Simulation summary

When RhVOF4 [Cc] is calculated with r2SCAN+U, the calculated density is 5.02 g/cm³, the formation energy ΔEcp relative to the most competing phases is 26 meV atom⁻¹ and the total DOS at the Fermi energy is 0.09 per eV per atom.
When SeTe2 [P1] is calculated with optB88-vdW, the theoretical Eg is 0.59 eV.
We ran r2SCAN on AgSi2BO6 [C2/c] and found that its energy above the convex hull is 37 meV atom⁻¹, its atomization energy per atom is 5.99 eV per atom and its calculated density is 3.83 g/cm³.
We ran r2SCAN on RuIr3Ga4 [Pmmm] (remark: metallic, and in good metals electrons carry most of the heat) and found that its B/G is 2.46, its vl is 5.09 km s⁻¹, its speed of sound (transverse waves) is 2.61 km s⁻¹, its mean sound speed is 2.93 km s⁻¹, its θ_Debye is 364 K and its minimum phonon thermal conductivity is 1.0 W/(m K).